Computed values

Crystal & Symmetry & System & Theory & Remark & Defect formation energy [eV] \\
\hline
Ni2Y5As & Fmmm & neutral arsenic vacancy defect, 32-atom cell, μ_i = μ_i(pure element) & HSE06 hybrid DFT & doubtful: it includes the strain energy of another functional's geometry & 3.9 \\
HgCs2Te & Fm-3m & neutral mercury vacancy defect, Hg-rich limit & r2SCAN+rVV10 & - & 0.0 \\
Ba2GeTe5 & Cm & neutral germanium vacancy defect, 32-atom cell, μ_i = μ_i(pure element) & HSE06 hybrid DFT & doubtful: it includes the strain energy of another functional's geometry & 0.6 \\
Ag2AuCa4 & R-3m & neutral carbon interstitial, 28-atom cell, μ_i = μ_i(pure element) & HSE06 hybrid DFT & doubtful: it includes the strain energy of another functional's geometry & 2.2 \\
InZnAu14 & P4/mmm & neutral hydrogen interstitial, 32-atom cell, μ_i = μ_i(pure element) & vdW-DF-C09 & doubtful: it includes the strain energy of another functional's geometry & 0.6 \\
Hf2CSi & P6_3/mmc & neutral interstitial hafnium, 32-atom cell, μ_i = μ_i(pure element) & r2SCAN meta-GGA & doubtful: it includes the strain energy of another functional's geometry & 2.1 \\
Ru3Nb5 & P4/mmm & neutral antisite niobium on the ruthenium sublattice (site 2 of 2), Ru-rich case, periodic cell with 32 atoms & SevenNet-0 (machine-learned potential) & - & 0.4 \\
MnCu2SiSe4 & I-42m & neutral lithium interstitial, 32-atom cell, μ_i = μ_i(pure element) & DFT (PBEsol) & - & -0.5 \\
WNi7 & P-6m2 & neutral W-on-Ni antisite (site 3 of 3), 24-atom cell, W-rich & r2SCAN+SOC & doubtful: it includes the strain energy of another functional's geometry & 0.7 \\
Fe2BiScO6 & Amm2 & neutral antisite scandium on the iron sublattice, 30-atom cell, μ_i = μ_i(pure element) & HSE06 hybrid DFT & not the ground state & -4.6 \\
VZrGe & I4/mmm & neutral vanadium vacancy defect, V-rich limit & r2SCAN meta-GGA & - & 2.4 \\
PdTi2ZrO & I4/mcm & neutral antisite zirconium on the titanium sublattice, 30-atom cell, μ_i = μ_i(pure element) & PET-OMat-S (machine-learned potential) & - & 0.3 \\
SnY2CaN & P4/mmm & neutral interstitial tin, 30-atom cell, μ_i = μ_i(pure element) & PET-OMat-S (machine-learned potential) & - & 2.1 \\
CaV4O9 & P4/n & neutral O vacancy, site 8g at 0.0 0.32 0.56, O-rich & r2SCAN+U & - & 4.9 \\
SnGeSTe & Pm & neutral Ge vacancy, 32-atom cell, from the pure elements & r2SCAN meta-GGA & doubtful: it includes the strain energy of another functional's geometry & -1.0 \\
scheelite-type zirconium(IV) silicate & - & neutral oxygen vacancy defect, O-rich limit & r2SCAN meta-GGA & - & 6.2 \\